Calculated properties

Task: estimate the r2SCAN result for the (101) face of YRu₄B₄ in I4₁/acd (terminated by Ru over B and, on the other side, terminated by Ru over B and YB).
Answer: averaged surface energy E_surf 2.47 J/m^2 and mean surface stress (fxx + fyy)/2 (tension positive) 1.2 N/m

Task: estimate the r2SCAN result for the (0001) face of NbS in P6̄m2 (terminated by Nb over S and, on the other side, terminated by S over Nb).
Answer: averaged surface energy E_surf 1.32 J/m^2 and mean surface stress (fxx + fyy)/2 (tension positive) 1.6 N/m

Q: What does r2SCAN give for the (001) face of Zn₂Ge₂AsP₃ in C2 (terminated by half a plane of As over Zn)?
A: The averaged surface energy E_surf is 0.91 J/m^2, the empty surface state depth below EC is 0.88 eV and the mean surface stress (fxx + fyy)/2 (tension positive) is 2.6 N/m.

Q: What does r2SCAN give for the (110) surface of Y6GaAl2 in Immm (ending in 2 Ga over Y and, on the other side, ending in Y over 2 Y)?
A: The averaged surface energy E_surf is 1.16 J/m^2 and the mean surface stress (fxx + fyy)/2 (tension positive) is 0.3 N/m.